Simulation summary

According to HSE06+D3, monoclinic Al3AsTe3 (Cm) has a total magnetic moment of 0.00 μB/formula unit.
According to MS1, orthorhombic Fe4Co3NiB4 (Amm2) (remark: another spin order may be lower) has a magnetic moment of 13.28 μB per formula unit.
According to r²SCAN, tetragonal Nb5Ge3 (P4mm) (remark: the magnetic order is undecided) has a magnetic moment per formula unit of 0.25 μB.
At the r²SCAN level, orthorhombic potassium tetrafluoroferrate(III) (Cmcm) shows a net moment of 0.00 μB/formula unit.
According to r²SCAN, Ba3TiO4(O2) (I4/mcm) has a net magnetisation per formula unit of 0.00 μ_B.
At the optB86b-vdW level, ErAgTe2 (P3m1) (remark: 4f moments left out) shows a net moment of 0.00 μB/formula unit.
According to GGA-PBEsol, orthorhombic FeRuGa (Amm2) (remark: another spin order may be lower) has a net magnetic moment of 1.30 μB per formula unit.
At the GGA-PBEsol level, orthorhombic K2OsCl4Br2 (Imm2) (remark: another spin order may be lower) shows a total spin moment of 2.00 μB per formula unit.
According to r²SCAN, tetragonal Co2ZnGa (I4/mmm) has a net moment per formula unit of 0.00 μB.
According to HSE, tetragonal SrVO3 (P4mm) has a net moment per formula unit of 0.00 μB.
According to r2SCAN+rVV10, rhombohedral Cd4TeS7 (R3) has a net magnetic moment of 0.00 μB/formula unit.
At the r²SCAN level, LiSc3Al3Si2 (P-62m) shows a total spin moment of 0.00 μB/formula unit.